DFT results

Q: What does DFT (r2SCAN) give for Hf2V3Rh in R-3m?
A: The C11 is 265 GPa, the C12 is 126 GPa, the C13 is 146 GPa, the C33 is 294 GPa, the C44 is 84.8 GPa and the C14 is 11.6 GPa.

Q: What does DFT (r2SCAN) give for YLiI4 in P2/c, No. 13?
A: The shear modulus of elasticity is 5 GPa and the Young's modulus is 13 GPa.

Task: estimate the hybrid DFT (HSE06) result for ScMnF7 in P21, No. 4.
Answer: calculated minimum direct band gap 4.74 eV

Task: estimate the r2SCAN+rVV10 result for Bi2SeS2 in Immm.
Answer: mean Bader atomic volume of bismuth 22.6 Å³, mean Bader atomic volume of selenium 38.1 Å³ and mean Bader atomic volume of sulfur 30.9 Å³

Q: What does DFT (r2SCAN) give for SnTi2N in P63/mmc, No. 194?
A: The cell volume per atom is 14.5 Å^3/atom.

Q: What does r2SCAN with HSE06 band edges give for a Nb substitutional on Hf in Sr6CaHfB6O18 in R-3, No. 148 (remark: further charges may be stable)?
A: The charge-state transition level (+/0) referenced to the VBM is 3.43 eV, the charge-state transition level (+/0) under the CBM is 3.03 eV, the charge-state transition level (0/-) referenced to the VBM is 4.33 eV, the charge-state transition level (0/-) under the CBM is 2.13 eV, the charge-state transition level (-/2-) referenced to the VBM is 5.12 eV and the charge-state transition level (-/2-) under the CBM is 1.34 eV.

Task: estimate the DFT (r2SCAN) result for Li6Yb(BO3)3 in P21/c.
Answer: E above hull 3 meV/atom, cohesive energy per atom 5.54 eV atom⁻¹, crystal density 3.53 g/cm^3 and ΔHf (incl. SOC) -2.615 eV atom⁻¹

Task: estimate the DFT (r2SCAN) result for the (1 0 0) face of AcLi2BS4 in I-42m, No. 121 (9.5 Å film).
Answer: surface EA 3.85 eV

Task: estimate the HSE12s result for Sc2O2ClI in P4mm, No. 99.
Answer: calculated smallest direct gap 3.945 eV

Q: What does r2SCAN+rVV10 give for Bi8Ga7In in F-43m, No. 216?
A: The net magnetic moment μ is 0.00 Bohr magnetons per atom.

Q: What does DFT (r2SCAN) give for Ga2CuPdLa in P4/nmm, No. 129?
A: The cell volume per atom is 19.1 Å^3/atom.

Q: What does r2SCAN+U, of the electrons alone, at long wavelengths give for TaVO5 in Cc?
A: The birefringence is 0.376 and the refraction index is 2.456.

Q: What does r2SCAN + SOC give for electrons in CdAlBiTe in R3m (remark: The undoped crystal's own electrons and holes change the coefficient by 10 μV/K or more up to 10¹⁸ per cm³ at 600 K and up to 10¹⁸ at 900 K, and the second set's often at heavier doping and lower temperature too. Those values hang on the gap, and on giving electrons and holes the same relaxation time. r2SCAN can close a real gap. HSE06 gives these bands a gap of 0.08 eV)?
A: The S (300 K, doping 1e+18 cm⁻³) is -66 uV/K and the S (300 K, doping 1e+19 cm⁻³) is -37 uV/K.

Q: What does rev-vdW-DF2 give for A15 AlNb3?
A: The spin moment of niobium is 0.00 μ_B.

Task: estimate the MS1 result for a Bi substitutional on S (site 2 of 2) in 4H-SnS2 (1 in 16) (remark: doubtful: it includes the strain energy of another functional's geometry).
Answer: substitutional energy 2.03 eV

Task: estimate the hybrid DFT (HSE06) result for RuRhCdSn in F-43m.
Answer: lowest ω_opt(Γ) (< 0 if imaginary) 170.4 cm⁻¹

Task: estimate the rVV10 result for Tl2O2ClI in Pmm2, No. 25.
Answer: DOS within ~0.2 eV of EF 0.177 states/eV per atom, Hill shear modulus 13.18 GPa, Hill-averaged Young's modulus 34.90 GPa and Voigt-Reuss-Hill Poisson ratio ν_VRH 0.325

Q: What does PET-OMat-S+D3(BJ) (machine-learned potential) give for Hf2PtS6 in P-3m1?
A: The Hill shear modulus is 32.12 GPa, the Hill-averaged Young's modulus is 78.21 GPa, the elastic modulus C11 is 158.0 GPa, the elastic modulus C12 is 37.71 GPa, the elastic modulus C13 is 14.88 GPa and the elastic modulus C33 is 45.39 GPa.

Task: estimate the r2SCAN+U, without spin-orbit coupling, at 300 K result for Cu4Tl3KO4 in C2, No. 5.
Answer: electron DOS mass 0.46 m₀ and DOS effective mass md* for holes 5.61 m₀

Q: What does DFT-PBEsol give for GaHg2CuTeS3 in P1, No. 1?
A: The Hill shear modulus is 21.99 GPa, the Hill-averaged Young's modulus is 59.11 GPa, the maximum zone-centre phonon frequency ω_max of the modelled cell is 325.8 cm⁻¹, the mixing energy relative to CuHg2GaTe4 and CuHg2GaS4 in the I-4 structure is 21.64 meV/atom, the Voigt-Reuss-Hill Poisson ratio ν_VRH is 0.344 and the polycrystalline longitudinal sound velocity is 3.716 km/s.

Task: estimate the DFT (r2SCAN) result for Nb6WRh in I4/mmm.
Answer: mean net atomic charge of Nb from Bader analysis 0.35 e, mean net atomic charge of W from Bader analysis -0.76 e and mean net atomic charge of Rh from Bader analysis -1.32 e

Task: estimate the DFT (r2SCAN) result for PdB in Pnma, No. 62.
Answer: cell volume per atom 10.7 Å^3/atom

Q: What does DFT (r2SCAN) give for the (2 1 1) face of Sn7Ir5 in I4mm, No. 107 (outermost layer half a plane of Sn, subsurface Sn and IrSn and, on the other side, outermost layer half a plane of Sn, subsurface IrSn2)?
A: The average surface energy of the two slab faces is 1.18 J/m² and the directionally averaged mean tensile surface stress f is 1.6 N/m.

Task: estimate the DFT-PBEsol result for Cu4PdY5 in P4/mmm, No. 123.
Answer: cell volume per atom 20.2 Å^3/atom

Q: What does r2SCAN+rVV10 with HSE06 band edges give for Al on Te's site in CuAlTe2 in I-42d (remark: further charges may be stable)?
A: The charge-state transition level (0/-) referenced to the VBM is 1.22 eV, the charge-state transition level (0/-) under the CBM is 1.04 eV, the charge-state transition level (-/2-) referenced to the VBM is 1.69 eV and the charge-state transition level (-/2-) under the CBM is 0.57 eV.

Q: What does DFT (r2SCAN) give for C17H17BrO3 in P-1, No. 2?
A: The Eg (r2SCAN, no SOC) is 3.43 eV.

Task: estimate the DFT (r2SCAN) result for Li2P2S6 in C2/m.
Answer: frequency of the strongest IR mode 512 cm⁻¹, intensity of the strongest IR band 1292 km/mol, total infrared intensity 4072 km/mol and highest polar longitudinal optical phonon frequency 671 cm⁻¹

Task: estimate the HSE06 + SOC result for mobile holes (h⁺) in TaLi3O4 in P2/c, No. 13.
Answer: maximum PF/τ at 300 K 17 ×10¹⁰ W/(m K² s), maximum PF/τ at 600 K 30 ×10¹⁰ W/(m K² s) and maximum PF/τ at 900 K 34 ×10¹⁰ W/(m K² s)

Q: What does r2SCAN with HSE06's shift give for Sb54Se46 glass (remark: a learned potential made the glass)?
A: The optical constant n at 1550 nm is 4.397.

Task: estimate the DFT (r2SCAN) result for GaPtNb2 in P21/m, No. 11.
Answer: C11 227 GPa, C12 152 GPa, C13 171 GPa, C22 325 GPa, C23 151 GPa and C33 286 GPa

Task: estimate the HSE06 + SOC result for HgAsP in R3m, No. 160.
Answer: intrinsic Seebeck coefficient along the a axis at 600 K -682 uV/K, intrinsic Seebeck coefficient along the a axis at 900 K -507 uV/K, Sc (undoped, 600 K) 381 uV/K and Sc (undoped, 900 K) 265 uV/K

Q: What does DFT (r2SCAN) give for Cu4Pr3Si4 in Immm, No. 71?
A: The R(58.4 nm) from TDDFT is 2.8 %, the R(30.4 nm) from TDDFT is 0.93 %, the 1/α at 58.4 nm (TDDFT) is 16.1 nm, the 1/α at 30.4 nm (TDDFT) is 28.2 nm and the optical penetration depth at 30.4 nm divided by that at 58.4 nm is 1.75.